Computed values

MnRu2Bi (Immm)
functional: DFT (PBEsol)
unit cell volume (8 atoms): 124.1 Å³

trigonal Te
functional: PET-OMat-S (machine-learned potential)
cell volume V (3 atoms): 105.5 Å³

A15 V<sub>3</sub>Pd
functional: DFT (PBEsol)
conventional cell volume: 107.2 Å³
number of atoms in the cell: 8
volume per atom: 13.40 Å³

BaSr (Pm-3m, cubic)
functional: DFT (PBEsol)
unit cell volume: 110.0 Å³
number of formula units Z: 1